compound & space group & case & experiment & method & remark & result \\
\hline
Ni₃Ga & No. 225 & - & Ni3Ga (Cu3Au type, Pm-3m): Sommerfeld coefficient 24 mJ/(mol K²) & PBEsol+DMFT & - & Sommerfeld coefficient 9.352 mJ/(mol K²) \\
YAuO₃ & No. 11 & - & - & r2SCAN & - & vibrational entropy at 50 K 8.0 J/(mol K); vibrational entropy at 100 K 27.5 J/(mol K); vibrational entropy at 200 K 69.0 J/(mol K); vibrational entropy at 298 K 104.0 J/(mol K); vibrational entropy at 600 K 180.0 J/(mol K); vibrational entropy at 1000 K 241.0 J/(mol K) \\
Ta₃Ni₂ & No. 139 & (110) facet, 4.5 Å film & - & PBEsol+DMFT & - & Sommerfeld coefficient 16.935 mJ/(mol K²) \\
Ti2Nb2CN3 & P4/mmm & (110) surface, 8.6 Å film & - & PBEsol+DMFT & - & Sommerfeld coefficient 8.336 mJ/(mol K²) \\
V₂MoNi & No. 123 & - & - & r2SCAN & - & E_above_hull 79 meV atom⁻¹; E_coh 5.00 eV/atom; total DOS at the Fermi energy 0.71 per eV per atom; unrenormalized Sommerfeld coefficient γ_0 6.68 mJ/(mol K²); density 8.04 g/cc \\
Sm5Ir3 & P4/ncc & - & - & r2SCAN & 4f levels left out & total DOS at the Fermi energy 0.66 per eV per atom; unrenormalized Sommerfeld coefficient γ_0 12.40 mJ/(mol K²); density 11.12 g/cc; DOS at E_F with SOC 0.68 per eV per atom \\
NdZn₁₁ & No. 141 & - & - & r2SCAN & - & E_above_hull 0.0 meV atom⁻¹; total DOS at the Fermi energy 0.22 per eV per atom; unrenormalized Sommerfeld coefficient γ_0 6.2 mJ/(mol K²); density 7.72 g/cc \\
ordered W₀.₅Mo₀.₅ & No. 65 & - & - & PBEsol+DMFT & - & Sommerfeld coefficient 1.253 mJ/(mol K²) \\
Hf₃TiCrN₄ & No. 8 & - & - & PBEsol+DMFT & - & Sommerfeld coefficient 19.197 mJ/(mol K²) \\
A15 Nb₃Si & No. 223 & +1.2% biaxial strain in the (111) plane & unstrained Nb3Si (A15, Pm-3n): Sommerfeld coefficient 24 mJ/(mol K²) & PBEsol+DMFT & - & Sommerfeld coefficient 13.836 mJ/(mol K²) \\
Y₃ScO & No. 221 & - & - & PET-OMAD-S (machine-learned potential) & - & lowest zone-center optical phonon frequency (negative if imaginary) 141.8 cm^-1; average linear thermal expansion coefficient at 300 K 12.97 10⁻⁶/K; thermodynamic Grüneisen parameter γ_th at 300 K 1.525; heat capacity C_p at 300 K 118.30 J/(mol K); entropy at 298.15 K 163.80 J/(mol K) \\
Hf₃Au₂Al₄ & No. 12 & - & - & r2SCAN & - & E_above_hull 55 meV atom⁻¹; E_coh 5.03 eV/atom; total DOS at the Fermi energy 0.40 per eV per atom; unrenormalized Sommerfeld coefficient γ_0 8.55 mJ/(mol K²); density 10.77 g/cc; formation enthalpy with spin-orbit coupling -0.568 eV/atom \\
Pb₂CdPtO₆ & No. 65 & - & - & r2SCAN & - & E_above_hull 62 meV atom⁻¹; E_coh 3.92 eV/atom; total DOS at the Fermi energy 0.12 per eV per atom; unrenormalized Sommerfeld coefficient γ_0 2.7 mJ/(mol K²); density 9.73 g/cc; formation enthalpy with spin-orbit coupling -0.932 eV/atom \\
CoSc2O & R-3m & -1% uniaxial strain along [0001] & - & PBEsol+DMFT & - & Sommerfeld coefficient 8.300 mJ/(mol K²) \\
ZrTiVSe6 & Cm & - & - & PBEsol+DMFT & - & Sommerfeld coefficient 28.764 mJ/(mol K²) \\
LaZn3Ge2 & C2/m & - & - & r2SCAN & - & E_above_hull 114 meV atom⁻¹; E_coh 3.04 eV/atom; total DOS at the Fermi energy 0.34 per eV per atom; unrenormalized Sommerfeld coefficient γ_0 4.86 mJ/(mol K²); density 6.92 g/cc \\